{"formula": "Bi3B7O12", "sg": "P-1", "xc": "DFT (r2SCAN)", "V/N [Å³ per atom]": 12.9}
{"formula": "BaAuAl", "sg": "P4/nmm", "xc": "DFT (r2SCAN)", "V/N [Å³ per atom]": 28.0}
{"formula": "Ni5Ge2Si", "sg": "I4/mmm", "xc": "DFT (r2SCAN)", "V/N [Å³ per atom]": 13.2}
{"formula": "Mg4Sb5As3", "sg": "P1", "xc": "DFT (PBEsol)", "V/N [Å³ per atom]": 31.9}